Calculations on YScAl2N4 [P2/m, #10] with GGA-PBEsol yield a unit cell volume of 84.32 Å³ and a number of atoms in the cell of 8.

With HSE12s, we obtain for NbNiSi2 [P4/nmm, #129] (remark: doubtful) a unit cell volume (8 atoms) of 108.9 Å³ and a volume per atom of 13.62 Å³.

Calculations on AgFe2Br8 [C2/m, #12] with r2SCAN+U+rVV10 yield a unit cell volume (22 atoms) of 664.4 Å³.

Calculations on Mn3Ta6O11 [P-3m1, #164] with r2SCAN+U yield a unit cell volume (Z = 1) of 245.0 Å³.

With r²SCAN, we obtain for iridium ditelluride [C2/m, #12] a unit cell volume (Z = 6) of 436.7 Å³ and a volume per atom of 24.26 Å³.

With GGA-PBEsol, we obtain for Tl2FeSe2 [Ibam, #72] (remark: not the ground state; doubtful: it relaxed to a cell whose proportions differ from the given one's by over 8%) a unit cell volume of 516.5 Å³ and a number of atoms in the cell of 20.

With PET-OMAD-S (machine-learned potential), we obtain for Tl2Al2SeS3 [C2/m, #12] a unit cell volume of 906.9 Å³, a number of formula units Z of 4 and a volume per atom of 28.34 Å³.

Calculations on α-Rh2As with GGA-PBEsol yield a unit cell volume (12 atoms) of 181.7 Å³.

Calculations on Zr3ON [R3c, #161] with MACE-MPA-0 (machine-learned potential) yield a unit cell volume (hexagonal axes, Z = 6) of 441.1 Å³.

Calculations on Mg4ZrZn5 [P4/mmm, #123] with GGA-PBEsol yield a unit cell volume of 172.1 Å³ and a number of formula units Z of 1.

Calculations on MnPbSeTe [Pmn2_1, #31] with rVV10 (remark: not the ground state) yield a unit cell volume (Z = 2) of 249.0 Å³.

Calculations on Zr2Ag [I4/mmm, #139] with PET-MAD (a learned potential that was trained on r2SCAN), at its own relaxed structure and not DFT's yield a unit cell volume of 128.4 Å³ and a number of formula units Z of 2.

With r2SCAN+rVV10, we obtain for magnesium selenite [R-3, #148] a unit cell volume (hexagonal axes) of 388.5 Å³ and a number of atoms in the cell of 30.

With r2SCAN+U, we obtain for tetragonal strontium molybdate a unit cell volume of 350.9 Å³, a number of formula units Z of 4 and a volume per atom of 14.62 Å³.

With MACE-MPA-0 (machine-learned potential), we obtain for NaScNb2O6 [P4/mmm] a unit cell volume of 127.8 Å³ and a number of formula units Z of 1.

With MACE-MPA-0 (machine-learned potential), we obtain for Pt3RuGe2Si2 [Pm, #6] a unit cell volume of 124.7 Å³, a number of atoms in the cell of 8 and a volume per atom of 15.59 Å³.

Calculations on Fe3GaN [Pm-3m, #221] with GGA-PBEsol yield a unit cell volume of 49.92 Å³ and a number of atoms in the cell of 5.

With r2SCAN+rVV10, we obtain for RbCaLuSe3 [P3m1, #156] a unit cell volume of 169.8 Å³, a number of atoms in the cell of 6 and a volume per atom of 28.30 Å³.

Calculations on ScSbTe3 [R3m] with r2SCAN+rVV10 yield a unit cell volume (hexagonal axes, Z = 3) of 467.4 Å³.

Calculations on delafossite CuRhO2 [R-3m] with GGA-PBEsol yield a unit cell volume (hexagonal axes) of 140.6 Å³ and a number of atoms in the cell of 12.

Calculations on TiMo2B4 [Immm, #71] with HSE yield a unit cell volume of 131.3 Å³, a number of atoms in the cell of 14 and a volume per atom of 9.375 Å³.

Calculations on Ta4SiC [P2/m, #10] with LDA yield a unit cell volume (6 atoms) of 92.69 Å³.

Calculations on VRu2 [Immm, #71] with r²SCAN yield a unit cell volume of 81.00 Å³ and a number of atoms in the cell of 6.

With r²SCAN, we obtain for TiRu6Ga5 [Cmmm, #65] a unit cell volume of 326.6 Å³ and a number of formula units Z of 2.